Computed values

## KSrSb [P6_3/mmc]
MACE-MPA-0 (machine-learned potential) results
unit-cell volume: 210.5 Å³
number of atoms in the cell: 6

## LiCa2AtO6 [R-3]
r2SCAN meta-GGA results
cell volume (hexagonal axes, Z = 3): 377.1 Å³

## SrLa2Zn3 [P4/mmm]
r2SCAN meta-GGA results
cell volume V (Z = 1): 164.2 Å³

## SrAl2S4 (strontium thioaluminate) [P2_1/c]
r2SCAN meta-GGA results
unit cell volume (Z = 2): 358.7 Å³

## ferroelectric sodium nitrite
GGA-PBE results
unit cell volume: 111.8 Å³
number of atoms in the cell: 8

## MgIrAgIn [F-43m]
GGA-PBEsol results
volume of the unit cell (Z = 4): 268.5 Å³

## ordered PbS0.5Te0.5 [R3m]
GGA-PBEsol results
unit cell volume (hexagonal axes): 363.0 Å³
number of atoms in the cell: 12

## SiGe2C [P-4m2]
GFN1-xTB (tight binding) results
unit cell volume (4 atoms): 71.83 Å³